First-principles data

Task: estimate the r2SCAN result for Sr2PdCuN (P4/mmm, tetragonal).
Answer: cell volume (5 atoms) 103.7 Å³

Task: estimate the r²SCAN+D4 result for Zr3Te4F4 (P3m1).
Answer: cell volume V 267.2 Å³, number of atoms in the cell 11 and volume per atom 24.29 Å³

Q: What does PET-OMat-S (machine-learned potential) give for RuSi (Pnma, orthorhombic)?
A: The unit cell volume (Z = 4) is 108.9 Å³.

Task: estimate the optB86b-vdW result for CaAg2(CO3)2 (P-1, triclinic).
Answer: volume of the conventional unit cell 138.3 Å³, number of formula units Z 1 and volume per atom 12.57 Å³

Task: estimate the MACE-MPA-0 (machine-learned potential) result for CoPt3GeSi3 (Pm, monoclinic).
Answer: cell volume 117.8 Å³, number of atoms in the cell 8 and volume per atom 14.72 Å³

Task: estimate the PBEsol result for SmRhO3 (Pnma, orthorhombic).
Answer: cell volume (20 atoms) 232.8 Å³ and volume per atom 11.64 Å³

Task: estimate the MACE-MPA-0 (machine-learned potential) result for CaRh2B2 (Fddd).
Answer: volume of the conventional unit cell 593.0 Å³, number of atoms in the cell 40 and volume per atom 14.82 Å³

Q: What does LDA give for rock salt HfN (Fm-3m, cubic)?
A: The unit cell volume is 89.11 Å³ and the number of formula units Z is 4.